Calculated properties

Q: What does HSE06 give for WZn2CuO6 (space group P21/c)?
A: The sizes of the largest moments within atomic spheres (Cu) is 0.73 μB.

Task: estimate the r2SCAN result for AlInZn (space group P21/m).
Answer: unscreened plasma energy of free electrons 7.41 eV, least unscreened plasma energy over polarisations 6.24 eV, lowest plasmon 12.38 eV, plasmonic quality −ε1/ε2 at 633 nm 0.90, sunlight absorbed by an opaque piece 20 % and daylight through a 10 nm film 10 %

Q: What does r2SCAN+rVV10 give for AuLuSrSe3 (space group P21/m)?
A: The field gradient Vzz (Sr) is 2.83 ×10²¹ V/m², the field gradient's asymmetry (Sr) is 0.68, the quadrupole coupling size (Sr) is 20.9 MHz, the highest NQR line (Sr) is 3.34 MHz, the field gradient Vzz (Lu) is -4.92 ×10²¹ V/m² and the field gradient's asymmetry (Lu) is 0.92.

Task: estimate the r2SCAN+U result for MoInSrF6 (space group P-31c).
Answer: gap slope with pressure -371 meV/GPa, calculated gap slope with log volume 4.68 eV, log moment slope with log volume 0.01 and hydrostatic bulk modulus 12.6 GPa